Calculated properties

## anatase (titanium dioxide), Ba at the Ti position (Ba(Ti))
DD-RSH-CAM results
(+4/+3) level relative to the valence band maximum: 1.15 eV
(+4/+3) level's depth below the conduction band minimum: 3.49 eV
(+3/+2) level relative to the valence band maximum: 1.94 eV
(+3/+2) level's depth below the conduction band minimum: 2.70 eV
(+2/0) level relative to the valence band maximum: 2.05 eV
(+2/0) level's depth below the conduction band minimum: 2.59 eV

## MgO (magnesium oxide), Cr interstitial (Cr(i))
r²SCAN with HSE06 band edges results
(+3/+2) level relative to the valence band maximum: 3.07 eV
(+3/+2) level's depth below the conduction band minimum: 3.47 eV
(+2/+1) level relative to the valence band maximum: 3.74 eV
(+2/+1) level's depth below the conduction band minimum: 2.80 eV
(+1/0) level relative to the valence band maximum: 5.75 eV
(+1/0) level's depth below the conduction band minimum: 0.79 eV

## double perovskite strontium magnesium tungstate (I4/m), Mg-on-Sr antisite (Mg(Sr))
HSE results
(+2/0) level relative to the valence band maximum: 0.92 eV
(+2/0) level's depth below the conduction band minimum: 3.53 eV

## monoclinic Zn3TeS2 (Cc), F at the Te position (F(Te))
r²SCAN with HSE06 band edges results
(+1/−1) level relative to the valence band maximum: 1.84 eV
(+1/−1) level's depth below the conduction band minimum: 0.73 eV